Computed values

the tetragonal ordered ZnTe0.5Se0.5(001) surface in I-42d (terminated by a half-occupied layer of Zn over TeSe, from the bulk band edges) was studied in DFT-HSE06, where its surface electron affinity equals 3.33 eV. orthorhombic Pd5Au in Cmmm was studied in mBEEF, where its density of states within about 0.2 eV of the Fermi level equals 1.647 states/eV per atom. monoclinic ordered Hf0.25Ti0.25Zr0.5S1.5Se0.5 in Cm was studied in HSE06+D3 (remark: doubtful: the cell and its end members may not have kept one structure), where its energy of mixing from HfZrS3Se and TiZrS3Se in the Pm structure equals 4.247 meV/atom. Within DFT-r2SCAN, the rhombohedral GdCuO2(01-15) surface in R-3m (terminated by a half-occupied layer of GdO2 over Cu, from the bulk band edges) is found to have a surface electron affinity of 2.28 eV. A Gd atom occupying a Mg lattice site (Gd(Mg)) in tetragonal MgAl2SiN4 in I-42m was studied in DFT-HSE06 (remark: 4f levels left out), where its transition level above valence band (+1/0) equals 4.40 eV and its transition level below conduction band (+1/0) equals 0.08 eV. tetragonal BaO2(001) with a c-BN(110) overlayer, fit 2 was studied in r2SCAN+rVV10, where its work of separation equals 0.428 J/m², its shortest distance across equals 2.59 Å and its interface dipole equals 0.300 eV. rhombohedral GaSiSe in R-3m was studied in r2SCAN+rVV10, where its exfoliation energy equals 16.1 meV/Å², its exfoliation energy equals 34 meV/atom, its layer ionisation energy equals 5.73 eV and its layer electron affinity equals 3.77 eV. Hf3As2 in Pnma was studied in DFT-r2SCAN, where its mean Bader basin volume (Hf) equals 16.3 Å³ and its mean Bader basin volume (As) equals 24.0 Å³. monoclinic KBe2F5 in C2 was studied in DFT-r2SCAN, where its field gradient Vzz (K) equals 2.32 ×10²¹ V/m², its field gradient's asymmetry (K) equals 0.05, its quadrupole coupling size (K) equals 3.38 MHz, its highest NQR line (K) equals 1.69 MHz, its field gradient Vzz (Be) equals -0.37 ×10²¹ V/m² and its field gradient's asymmetry (Be) equals 0.12. VMo2 in Cmcm was studied in DFT-r2SCAN, where its resistivity times mean free path along worst axis equals 9.19 ×10⁻¹⁶ Ω m². Within DD-RSH-CAM, a Ga atom occupying a Ge lattice site (Ga(Ge)) in alpha-germanium monoselenide is found to have a transition level above valence band (+1/0) of 0.43 eV, a transition level below conduction band (+1/0) of 0.92 eV, a transition level above valence band (0/-1) of 0.49 eV and a transition level below conduction band (0/-1) of 0.86 eV. hexagonal Y6IrSn2 in P-62m was studied in DFT-r2SCAN, where its states at the Fermi level equals 0.76 per eV per atom.